1. Au4Ba3 (space group No. 71): DFT (r2SCAN) states at Fermi level with spin-orbit coupling 0.63 per eV per atom
2. Ta4AlB10 (space group P6/mmm): DFT (r2SCAN) states at Fermi level with spin-orbit coupling 0.24 per eV per atom, cohesive energy with spin-orbit coupling 6.92 eV/atom